Calculated properties

Crystal	Symmetry	Case	Method	Remark	Result
tetragonal FeGa2Ir3	P4/mmm	-	DFT-r2SCAN	metallic, and in good metals electrons carry most of the heat	bulk over shear modulus 2.75; longitudinal sound speed 4.90 km/s; transverse sound speed 2.43 km/s; mean sound speed 2.72 km/s; Debye temperature 339 K; minimum lattice thermal conductivity 0.95 W/(m K)
monoclinic BiInO12Ta2Y2	P2/c	-	DFT-r2SCAN	-	shear modulus 59 GPa; Young's modulus 153 GPa
CsScO2	R-3m	-	LDA+U+SOC	-	mean electron effective mass 0.42 m_e
Pd3Te2(010)/Mg2GeO4(110)	-	-	r2SCAN+rVV10	-	shortest distance across 2.05 Å
orthorhombic AgAsPd2	Cmcm	-	DFT-r2SCAN	-	colour CIELAB (L*) 78; colour CIELAB (a*) 1; colour CIELAB (b*) 8; colour CIELAB (C*) 8
CsGaSCl2	Immm	-	DFT-HSE06	-	volume 36.6 Å³/atom
tetragonal Ba4In2S5Te2	P4/mbm	inner-shell 3d electrons of Ba atoms, reference: barium, in space group 229	DFT-r2SCAN	-	binding energy from the valence band top 779.32 eV; binding energy shift -1.18 eV; initial state part of the shift -2.54 eV; screening part of the shift 1.36 eV
hexagonal Os2Pa	P6_3/mmc	-	DFT-r2SCAN	-	net magnetic moment 0.00 μB/atom